First-principles data

Formula, Space group, Method, Result
NiCoP, "F-43m, no. 216", r2SCAN+SOC, m_orb(Ni) for M ∥ c 0.005 μ_B; orbital magnetic moment of nickel with spins along the a axis 0.000 μ_B
AuFe2Hf3, "P4/mmm, no. 123", r2SCAN+SOC, m_orb(Fe) for M ∥ c 0.040 μ_B
FeIrSi, Pnma, r2SCAN+SOC, m_orb(Ir) for M ∥ c 0.012 μ_B
Fe21W2B6, "Fm-3m, no. 225", r2SCAN+SOC, orbital magnetic moment of tungsten with spins along the a axis -0.020 μ_B
TiFeNiIr, Pmmm, r2SCAN+SOC, orbital magnetic moment of iron with spins along the a axis 0.071 μ_B; orbital magnetic moment of iron with spins along the b axis 0.075 μ_B
Rh5NiMg4, "P4/mmm, no. 123", r2SCAN+SOC, m_orb(Ni) for M ∥ c 0.091 μ_B; orbital magnetic moment of nickel with spins along the a axis 0.079 μ_B
CoFe2B2, "P4/mbm, no. 127", r2SCAN+SOC, m_orb(Co) for M ∥ c 0.056 μ_B; orbital magnetic moment of cobalt with spins along the a axis 0.056 μ_B
Co2CsS2, "I4/mmm, no. 139", r2SCAN+SOC, m_orb(Co) for M ∥ c 0.076 μ_B; orbital magnetic moment of cobalt with spins along the a axis 0.090 μ_B